DFT results

MgSnAsP (I212121) by r2SCAN meta-GGA -> theoretical density 3.93 g/cm3, decomposition energy ΔE_d (compound minus competing phases) 3 meV per atom, atomization energy per atom 3.22 eV/atom
cubic barium palladium hafnium oxide Ba2PdHfO6 (Fm-3m, #225), CB electrons by r2SCAN + SOC -> Seebeck coefficient α for a doping density of 1e+18/cm³ at 600 K -731 uV/K, Seebeck coefficient α for a doping density of 1e+19/cm³ at 600 K -533 uV/K, Seebeck coefficient α for a doping density of 1e+20/cm³ at 600 K -336 uV/K, Seebeck coefficient α for a doping density of 1e+21/cm³ at 600 K -148 uV/K